{"formula": "barium uranate(IV)", "sg": "Imma, No. 74", "xc": "r2SCAN+U", "average electron effective mass [mₑ]": 3.10}
{"formula": "K3MgCuBiO6", "sg": "C2", "xc": "GGA-PBEsol", "remark": "doubtful: the gap is so narrow that the bands may be inverted", "average electron effective mass [mₑ]": 2.99}
{"formula": "Tl3Cs2I2Br3", "sg": "C2/m, No. 12", "xc": "LAK", "average electron effective mass [mₑ]": 0.97}
{"formula": "AuSr2O2I", "sg": "R-3m, No. 166", "xc": "r²SCAN", "average electron effective mass [mₑ]": 0.62}